Simulation summary

* CaScAl (space group P63/mmc): r2SCAN meta-GGA Ca 3d PDOS at EF (states/eV/Ca atom) 0.18, Sc 3d PDOS at EF (states/eV/Sc atom) 0.26, Al 3p PDOS at EF (states/eV/Al atom) 0.15
* triclinic AlRuLa₃ (space group P1̄, #2): r2SCAN meta-GGA La 5d PDOS at EF (states/eV/La atom) 0.59, La 4f PDOS at EF (states/eV/La atom) 0.070, Ru 4d PDOS at EF (states/eV/Ru atom) 0.25, Al 3p PDOS at EF (states/eV/Al atom) 0.27
* monoclinic IrMgAc₂O₆ (space group P2₁/c, #14): r2SCAN meta-GGA Ac 6d PDOS at EF (states/eV/Ac atom) 0.020, Ac 5f PDOS at EF (states/eV/Ac atom) 0.008, Ir 5d PDOS at EF (states/eV/Ir atom) 0.72, O 2p PDOS at EF (states/eV/O atom) 0.074
* Mg6NiIn3 (space group Pnnm): r2SCAN meta-GGA Ni 3d PDOS at EF (states/eV/Ni atom) 0.38, In 5s PDOS at EF (states/eV/In atom) 0.091, In 5p PDOS at EF (states/eV/In atom) 0.50
* tetragonal InAgZr₂ (space group I4/mmm, #139): r2SCAN meta-GGA Zr 4d PDOS at EF (states/eV/Zr atom) 0.98, Ag 4d PDOS at EF (states/eV/Ag atom) 0.089, In 5s PDOS at EF (states/eV/In atom) 0.006, In 5p PDOS at EF (states/eV/In atom) 0.27
* orthorhombic Al₉Zn₂Sr₃ (space group Immm, #71): r2SCAN meta-GGA Sr 4d PDOS at EF (states/eV/Sr atom) 0.45, Zn 3d PDOS at EF (states/eV/Zn atom) 0.011, Al 3p PDOS at EF (states/eV/Al atom) 0.26
* Sc4HfZr3N8 (space group R-3m): r2SCAN meta-GGA Sc 3d PDOS at EF (states/eV/Sc atom) 0.29, Hf 5d PDOS at EF (states/eV/Hf atom) 0.37, Zr 4d PDOS at EF (states/eV/Zr atom) 0.50, N 2p PDOS at EF (states/eV/N atom) 0.090
* tetragonal Ir₅Mo₄Mg (space group P4/mmm, #123): r2SCAN meta-GGA Mo 4d PDOS at EF (states/eV/Mo atom) 0.59, Ir 5d PDOS at EF (states/eV/Ir atom) 0.39
* orthorhombic Pd₂Mg₅Ca (space group Immm, #71): r2SCAN meta-GGA Ca 3d PDOS at EF (states/eV/Ca atom) 0.65, Pd 4d PDOS at EF (states/eV/Pd atom) 0.12
* tetragonal BiIn₂IrLa (space group P4/mmm, #123): r2SCAN+rVV10 La 5d PDOS at EF (states/eV/La atom) 0.30, La 4f PDOS at EF (states/eV/La atom) 0.094, Ir 5d PDOS at EF (states/eV/Ir atom) 0.19, In 5s PDOS at EF (states/eV/In atom) 0.17, In 5p PDOS at EF (states/eV/In atom) 0.39, Bi 6s PDOS at EF (states/eV/Bi atom) 0.019
* hexagonal Rh₆LaGeSb₃ (space group P6̄m2, #187): r2SCAN meta-GGA Sb 5p PDOS at EF (states/eV/Sb atom) 0.30
* tetragonal Fe₂GdB₂ (space group I4/mmm, #139): r2SCAN meta-GGA Gd 5d PDOS at EF (states/eV/Gd atom) 0.23, Gd 4f PDOS at EF (states/eV/Gd atom) 0.027, Fe 3d PDOS at EF (states/eV/Fe atom) 0.51, B 2p PDOS at EF (states/eV/B atom) 0.13
* orthorhombic Rh₂AcSi (space group Cmcm, #63): r2SCAN meta-GGA Ac 6d PDOS at EF (states/eV/Ac atom) 0.40, Ac 5f PDOS at EF (states/eV/Ac atom) 0.084, Rh 4d PDOS at EF (states/eV/Rh atom) 0.36, Si 3p PDOS at EF (states/eV/Si atom) 0.24
* hexagonal Os₃Re (space group P6₃/mmc, #194): r2SCAN meta-GGA Re 5d PDOS at EF (states/eV/Re atom) 0.38, Os 5d PDOS at EF (states/eV/Os atom) 0.53
* orthorhombic Zn₉Co₂Y₃ (space group Immm, #71): r2SCAN meta-GGA Y 4d PDOS at EF (states/eV/Y atom) 1.13, Co 3d PDOS at EF (states/eV/Co atom) 0.67, Zn 3d PDOS at EF (states/eV/Zn atom) 0.012
* LaPd2Al (space group Pnma): r2SCAN meta-GGA La 5d PDOS at EF (states/eV/La atom) 0.56, La 4f PDOS at EF (states/eV/La atom) 0.073, Pd 4d PDOS at EF (states/eV/Pd atom) 0.15, Al 3p PDOS at EF (states/eV/Al atom) 0.63
* PdPt3In (space group Pnma): r2SCAN meta-GGA Pd 4d PDOS at EF (states/eV/Pd atom) 0.94, Pt 5d PDOS at EF (states/eV/Pt atom) 0.92, In 5s PDOS at EF (states/eV/In atom) 0.15, In 5p PDOS at EF (states/eV/In atom) 0.14
* SrZr5N7 (space group Cmcm): r2SCAN meta-GGA Sr 4d PDOS at EF (states/eV/Sr atom) 0.031, Zr 4d PDOS at EF (states/eV/Zr atom) 0.26, N 2p PDOS at EF (states/eV/N atom) 0.041
* tetragonal GaAuZr₄ (space group P4/mcc, #124): r2SCAN meta-GGA Zr 4d PDOS at EF (states/eV/Zr atom) 1.32, Au 5d PDOS at EF (states/eV/Au atom) 0.12, Ga 4s PDOS at EF (states/eV/Ga atom) 0.053, Ga 4p PDOS at EF (states/eV/Ga atom) 0.37
* rhombohedral Zn₃RuZr₂ (space group R3̄m, #166): r2SCAN meta-GGA Zr 4d PDOS at EF (states/eV/Zr atom) 0.97, Ru 4d PDOS at EF (states/eV/Ru atom) 0.57, Zn 3d PDOS at EF (states/eV/Zn atom) 0.017
* Y2ZrRh3 (space group P-3m1): r2SCAN meta-GGA Y 4d PDOS at EF (states/eV/Y atom) 0.32, Zr 4d PDOS at EF (states/eV/Zr atom) 0.64, Rh 4d PDOS at EF (states/eV/Rh atom) 0.55
* Ba2SrGe2 (space group P4/mbm): r2SCAN meta-GGA Ba 5d PDOS at EF (states/eV/Ba atom) 0.69, Sr 4d PDOS at EF (states/eV/Sr atom) 0.65, Ge 4s PDOS at EF (states/eV/Ge atom) 0.009, Ge 4p PDOS at EF (states/eV/Ge atom) 1.20
* tetragonal Ir₂TaTi₅ (space group P4̄m2, #115): r2SCAN meta-GGA Ti 3d PDOS at EF (states/eV/Ti atom) 0.91, Ta 5d PDOS at EF (states/eV/Ta atom) 0.73, Ir 5d PDOS at EF (states/eV/Ir atom) 0.31
* hexagonal Al₃Cu₂PdZr₃ (space group P6̄2m, #189): r2SCAN meta-GGA Zr 4d PDOS at EF (states/eV/Zr atom) 0.83, Pd 4d PDOS at EF (states/eV/Pd atom) 0.10, Cu 3d PDOS at EF (states/eV/Cu atom) 0.16, Al 3p PDOS at EF (states/eV/Al atom) 0.19